{"formula": "NiCo3Pt", "sg": "R3m, #160", "xc": "EAM (force field)", "mean atomic volume [A^3/atom]": 11.8}
{"formula": "AgC2N5", "sg": "P21/c", "xc": "r²SCAN", "distance to the convex hull [meV/atom]": 481, "E_coh per atom [eV per atom]": 4.78, "calculated density [g/cc]": 3.25}
{"formula": "MgTe", "sg": "P4/nmm, #129", "observed": "MgTe (wurtzite, P63mc): formation enthalpy = -209.3 kJ/mol (298 K)", "xc": "r2SCAN+rVV10", "heat of formation [eV per atom]": -0.93}
{"formula": "SnPdLu", "sg": "P31m, #157", "case": "Hf incorporated on the Lu sublattice, 1-in-9 replacement", "xc": "HSE", "electronic DOS in a window of about ±0.4 eV centered on the Fermi energy [states/eV per atom]": 0.281}